Within r2SCAN+rVV10, Ba2LaGaSe5 (space group P-1) is found to have a bulk modulus of 36 GPa.

Ca2BiInO6 (space group #148) was studied in r2SCAN, where its bulk modulus equals 124 GPa.

Within r2SCAN+rVV10, C12H8CdN10S2 (space group #41) is found to have a bulk modulus of 15 GPa.

Within r2SCAN, Ca2Pt3Si (space group #194) is found to have a bulk modulus of 135 GPa.